Calculated properties

AM05 predicts that Bi₂P₂Te₃ [C2/m, No. 12] has a cell volume V of 390.9 Å³ and a number of atoms in the cell of 14.
DFT (r2SCAN) gives Mn₂ZnAs₄ [Fd3̄m, No. 227] a cell volume V (56 atoms) of 1100 Å³.